Calculated properties

With PBEsol, we obtain for Hf1 Ru1 Sc4 in P4/mmm, No. 123 a B_0 of 77 GPa. With r²SCAN and r²SCAN+rVV10, we obtain for Ge1 Se2 Sn1 in Pmc2_1, No. 26 (remark: signs depend on the cell's orientation) an optical-phonon contribution to the Pockels tensor element r33 of -8.45 pm/V, an optical-phonon contribution to the Pockels tensor element r42 of -0.87 pm/V, an optical-phonon contribution to the Pockels tensor element r23 of -0.81 pm/V, an optical-phonon contribution to the Pockels tensor element r13 of -0.49 pm/V and an optical-phonon contribution to the Pockels tensor element r51 of -0.32 pm/V. With PBEsol, we obtain for a (10-10)-oriented film of Au1 Sb1 Yb1 (about 8 Å thick) (remark: doubtful: the average over energy may be far from the value at the Fermi level itself, and can even change the other way) a DOS within ~0.2 eV of E_F of 3.686 states/eV per atom. Calculations on Pb2 S8 Zr3 in C2/m, No. 12 with r²SCAN+rVV10 yield a ΔH_f of -1.43 eV atom⁻¹.